First-principles data

We ran HSE on Ga diffusing interstitially in 3C-SiC (space group #216) (+3 charge state) and found that its migration barrier for 3D percolation is 2.81 eV.